Computed values

optB86b-vdW predicts that rhombohedral Zr2CSn (space group R-3m, rhombohedral) has a formation energy per atom of -0.84 eV/atom.
DFT-PBEsol predicts that MgAc2O4 (space group I4/mmm) has a formation energy per atom of -3.19 eV/atom.
DFT-r2SCAN gives triclinic Mg2Zn3CdSe4Te2 (space group P1, triclinic) a formation energy per atom of -0.92 eV/atom.
DFT-r2SCAN predicts that Cr3Mo3Si2 (space group R-3) (2 + 2 superlattice) has a formation energy per atom of -0.18 eV/atom.
SevenNet-0+D3(BJ) (machine-learned potential) predicts that orthorhombic GaSBr (space group Amm2, orthorhombic) (remark: doubtful: it relaxed to a cell whose proportions differ from the given one's by over 8%) has a formation energy per atom of -0.76 eV/atom.
PET-OMAD-S (machine-learned potential) gives rhombohedral CsPbBr3 (cesium lead bromide) (space group R-3c, rhombohedral) a formation energy per atom of -1.41 eV/atom.
DFT-r2SCAN gives trigonal Mn-Co-Pd compound MnCo2Pd (space group P3m1, trigonal) a formation energy per atom of 0.01 eV/atom.
DFT-r2SCAN predicts that tetragonal LaHfO (lanthanum hafnium oxide) (space group P4/nmm, tetragonal) has a formation energy per atom of -1.79 eV/atom.